First-principles data

| formula | symmetry | theory | result |
|---|---|---|---|
| As2Se | P-3m1 | r2SCAN+rVV10 | cell volume (Z = 3) 205.7 Å³ |
| Pd6MnTa | P4/mmm | DFT-PBEsol | cell volume 117.2 Å³; number of formula units Z 1; volume per atom 14.65 Å³ |
| Ti4CN3 | Cmmm | DFT-PBEsol | cell volume (Z = 2) 151.5 Å³ |
| Sb4S3Te3 | Cm | PBE+D3(BJ) | cell volume 546.4 Å³; number of formula units Z 2; volume per atom 27.32 Å³ |